Q: What does r²SCAN give for IrCs2H4F10 [#14]?
A: The hull distance is 0.0 meV per atom, the atomization energy per atom is 3.66 eV/atom, the crystallographic density Dx is 4.24 g/cm³ and the SOC-corrected formation energy is -2.102 eV/atom.